[HSE06] W2Pd3Pt3 (C222, #21): bulk modulus = 289 GPa
[HISS] KRuF6 (R-3): bulk modulus = 7 GPa
[r²SCAN+rVV10] C5H4N2O5Pb (P2_1/c, #14): bulk modulus = 41 GPa
[r²SCAN] ordered AuIn0.5Ga1.5 (P-4m2, #115): bulk modulus = 81 GPa
[r²SCAN] Ca4Bi2O9 (P-3c1): bulk modulus = 110 GPa
[r²SCAN+U] Na2CrO4 (R-3, #148): bulk modulus = 28 GPa
[r²SCAN] La3Rh4Zn4 (Immm, #71): bulk modulus = 100 GPa
[r²SCAN+rVV10] Sn2SiTe6 (C2/c): bulk modulus = 17 GPa